orthorhombic MgO₂Zn (Ima2, No. 46)
functional: LDA
volume of the conventional unit cell (32 atoms): 383.2 Å³

Be4SnS4 (P3m1)
functional: r2SCAN+rVV10
unit cell volume (72 atoms): 1144 Å³